Calculated properties

## Na<sub>2</sub>Pt(OH)<sub>6</sub> homobilayer
r²SCAN+rVV10 results
remark: this method failed a lab check: normal stiffness
normal stiffness: 169 GPa/nm

## MnCl<sub>2</sub> homobilayer
r²SCAN+rVV10 results
remark: this method failed a lab check: normal stiffness
normal stiffness: 44.2 GPa/nm

## bilayer LuAgP2Se6
r²SCAN+rVV10 results
normal stiffness: 42.3 GPa/nm
shear stiffness: 16.9 GPa/nm
gap between the layers' outermost nuclei: 3.19 Å

## Mn<sub>2</sub>SbTe<sub>2</sub> homobilayer
r²SCAN+rVV10 results
normal stiffness: 56.7 GPa/nm
shear stiffness: 14.1 GPa/nm
gap between the layers' outermost nuclei: 3.051 Å

## 3R-MoS<sub>2</sub> bilayer
r²SCAN+rVV10 results
normal stiffness: 68.2 GPa/nm
shear stiffness: 24.2 GPa/nm
gap between the layers' outermost nuclei: 3.11 Å